First-principles data

- CaZnGa (space group C2/m): r2SCAN electrons per atom (filled shells, Zn 3d) 10, band centre from the Fermi level (filled shells, Zn 3d) -7.33 eV, electrons per atom (filled shells, Ga 4s) 1.5, band centre from the Fermi level (filled shells, Ga 4s) -6.24 eV, electrons per atom (filled shells, Ga 4p) 3.2, band centre from the Fermi level (filled shells, Ga 4p) -2.16 eV
- Li4TeO5 (space group P-1): HSE06 calculated band gap 4.90 eV